Calculated properties

Compound & Symmetry & System & Method & Remark & Result \\
\hline
ReTm2C2 & Pnma & - & r²SCAN & - & spectral reflectance R(λ) at 450 nm 43 %; spectral reflectance R(λ) at 550 nm 42 %; spectral reflectance R(λ) at 633 nm 43 %; spectral reflectance R(λ) at 650 nm 43 % \\
Cu5Ag & P4/mmm & at 5 GPa & r²SCAN & - & lowest optical-branch frequency at the BZ center (negative for an imaginary mode) 85.79 cm-1 \\
HgMgS2 & P-4m2 & - & r²SCAN & - & Mg-projected mean phonon frequency 254 cm-1; Hg-projected mean phonon frequency 56 cm-1; S-projected mean phonon frequency 238 cm-1 \\
VTaSe5 & P-1 & - & PET-MAD-S 1.6 (machine-learned potential) & - & lowest optical-branch frequency at the BZ center (negative for an imaginary mode) 40.96 cm-1 \\
In4N3P & Cc & - & MS0 & - & cell volume per atom 17.9 Å^3/atom \\
AlGaB2As4 & Ima2 & - & PET-OMat-S (machine-learned potential) & - & shear modulus (VRH average) 55.18 GPa; Young's modulus (Voigt–Reuss–Hill average) 136.3 GPa; maximum zone-centre vibrational frequency of the computational cell 619.9 cm-1; ΔE vs. Amm2 order 13.96 meV/atom; isotropic Poisson ratio (VRH) 0.235; Vickers hardness predicted by an empirical model 8.332 GPa \\
Zn5NiPd & P4/mmm & neutral Ni antisite on the Zn site (Ni_{Zn}) (14-fold site), 28-atom cell & GGA-PBEsol & - & density of states within about 0.4 eV of the Fermi energy 0.384 states/eV per atom \\
TcCs2I5Cl & I4mm & - & r2SCAN+rVV10 shifted to the HSE06 gap & - & theoretical excess of the optical onset over the energy gap 0.15 eV; direct absorption onset at α = 10 μm⁻¹ 2.32 eV; α_dir(589 nm) 1.3 per μm; limiting efficiency of a 0.5-micrometre-thick solar cell based on the direct absorption spectrum 19.6 % \\
Ti2Y2O5Se2 & I4/mmm & - & r²SCAN & without LO-TO splitting & highest optical phonon frequency at Γ 858 cm-1 \\
NaCl-type ThC & - & - & r²SCAN & - & ε_2^inter(0.5 eV) 15; ε_2^inter(0.75 eV) 19; ε_2^inter(1 eV) 21; ε_2^inter(1.25 eV) 19; ε_2^inter(1.5 eV) 16; ε_2^inter(2 eV) 11 \\
AlRu2Sc8 & Imm2 & - & r²SCAN & - & average Bader volume per Sc atom 13.7 Å^3; average Bader volume per Ru atom 40.7 Å^3; average Bader volume per Al atom 38.4 Å^3 \\
RhMgKH6 & F-43m & - & TPSSh & - & theoretical direct band gap 4.276 eV \\
TlSeS & C2 & - & r2SCAN+rVV10 & - & m_e* (9° from a*) 0.27 m₀; effective mass m_n* for electrons 9° away from the c axis 0.34 m₀; conduction-band effective mass along b 0.43 m₀ \\
RuFe4V5 & P4/mmm & - & r²SCAN & - & theoretical band gap 0.00 eV \\
SnNiCo2 & P4/mmm & - & GGA-PBEsol & - & isotropic aggregate V_P 5.581 km s⁻¹; polycrystalline transverse sound velocity 2.919 km s⁻¹; θ_D from the mean sound velocity 419.9 K \\
Al3Ir2NiTiSc2 & Amm2 & - & r²SCAN & - & scandium 3d occupation number per atom 1.9; scandium 3d band centre (filled states only, Fermi level at zero) -2.29 eV; titanium 3d occupation number per atom 2.8; titanium 3d band centre (filled states only, Fermi level at zero) -2.30 eV; nickel 3d occupation number per atom 8.9; nickel 3d band centre (filled states only, Fermi level at zero) -2.24 eV \\
MgSe0.378Te0.622 & F-43m & random alloy & HSE & - & theoretical band gap 3.09 eV \\
Sc4PtAu2Zn & R-3m & - & r²SCAN & - & ΔE_f -0.89 eV/atom \\
LaAs2P & Pm & - & r²SCAN & - & square root of the per-axis mean-square displacement (MSD) of La at 0 K 0.035 angstrom; square root of the per-axis mean-square displacement (MSD) of As at 0 K 0.044 angstrom; square root of the per-axis mean-square displacement (MSD) of P at 0 K 0.051 angstrom \\
ScLaNa2SeS3 & Pm & -1% biaxial strain in the (010) plane & r²SCAN & - & lowest optical-branch frequency at the BZ center (negative for an imaginary mode) 69.07 cm-1; average high-frequency dielectric constant 5.357; polarization-averaged long-wavelength refractive index 2.314 \\
B2 InRh(111) surface & - & terminated by half a layer of In over Rh & r²SCAN & - & displacement of surface indium atoms away from the middle of the slab -0.09 angstrom \\
amorphous BSiOxNy (B:Si = 56:44, O:N = 94:6) & - & - & r2SCAN+rVV10 & a learned potential made the glass & mean Born charge of B 2.20 e; mean Born charge of N -1.83 e; mean Born charge of O -1.57 e; mean Born charge of Si 3.26 e \\
rocksalt MgO & - & migration of the Ni interstitial, 2+ charge state, unpaired electrons: 2 & RPA+ on HSE06's orbitals & this method missed its lab check & activation energy for 3D migration 0.33 eV \\
interface of MgTe0.5S0.5 with Ga0.5625Al0.4375Sb on InAs(110) & - & - & HSE06+SOC & - & valence band lineup (MgTe0.5S0.5 measured from Ga0.5625Al0.4375Sb) -1.683 eV; theoretical energy gap of MgTe0.5S0.5 2.797 eV; theoretical energy gap of Ga0.5625Al0.4375Sb 1.075 eV \\